DFT results

| compound | symmetry | functional | remark | magnetic moment [μB per formula unit] |
|---|---|---|---|---|
| orthorhombic LaTeCl | Pnma | r²SCAN+rVV10 | - | 0.00 |
| rhombohedral TiGeO3 | R-3 | r²SCAN | - | 0.00 |
| Ir2CoNiAl4 | P4mm | LAK | another spin order may be lower | 1.11 |
| trigonal Sc2MnCo2Sn | P-3m1 | AM05 | another spin order may be lower | 4.20 |